Simulation summary

We ran r²SCAN+rVV10 on Li3Ag2 [P4/mmm] and found that its volume of the conventional unit cell is 161.4 Å³ and its number of formula units Z is 2.

When Zr2Ti2Nb2Ni9 [No. 1] is calculated with PBEsol, the volume of the conventional unit cell (Z = 1) is 200.5 Å³ and the volume per atom is 13.37 Å³.

When Ti2RuNiSb2 [I-42d] is calculated with HSE06, the volume of the conventional unit cell (24 atoms) is 427.6 Å³ and the volume per atom is 17.82 Å³.

When Hf2FeRh2Sn2 [No. 115] is calculated with LDA, the volume of the conventional unit cell (Z = 1) is 120.8 Å³.